DFT results

We ran r2SCAN meta-GGA on orthorhombic KP4N7 [Pmn21, no. 31] and found that its conduction-band effective mass is 1.10 m0.
When the (21-30) surface of CsMgBr3 [P63/mmc] (ending in half a plane of Br over Br (out of CsBr), Cs (out of CsBr), half a plane of Br and 2 Mg) is calculated with r²SCAN+rVV10, the surface energy per unit area is 0.24 J/m2.
When monoclinic HgPu(PO4)2 [C2/m, no. 12] is calculated with r2SCAN meta-GGA, the ΔEf is -2.38 eV per atom.
We ran r2SCAN meta-GGA on the (20-25) rhombohedral Ti7Ni6 surface [R-3m, no. 166] and found that its surface energy per unit area is 2.29 J/m2.
When a random alloy of ZnSi(As1−xPx)2 (x = 0.25) [I-42d, no. 122] is calculated with HSE06 hybrid DFT, the energy gap Eg from the VBM to the CB valley at k ≈ (0.07, 0, 1) is 1.95 eV and the Eg to the CB edge at the BZ-boundary k-point (0.5, 0.5, 0) is 2.17 eV.
When triclinic C16H20MnN10O4S2 [P-1, no. 2] is calculated with r²SCAN+rVV10, the effective mass of electrons along the crystallographic b axis is 2.4 m0, the electron effective mass me* at 23° to [1−11] is 12 m0 and the electron effective mass me* at 12° to [10−1] is 41 m0.
We ran r2SCAN meta-GGA on orthorhombic CaZr2TeO8 [Cmmm, no. 65] and found that its electric field gradient Vzz at Ca is 5.54 ×10²¹ V/m², its EFG asymmetry (Ca) is 0.37, its unsigned quadrupole coupling constant (QCC) of Ca is 5.47 MHz, its position of the highest-frequency peak in the calcium NQR spectrum is 1.15 MHz, its electric field gradient Vzz at Zr is 7.00 ×10²¹ V/m² and its EFG asymmetry (Zr) is 0.21.
We ran r2SCAN meta-GGA on AgRu(PO4)2 [C2/m] (at 600 K) and found that its median group velocity of heat-carrying phonons along the direction of highest thermal conductivity is 2.5 km s⁻¹ and its median lifetime of the phonons responsible for heat conduction along the easiest heat-flow direction is 0.60 ps.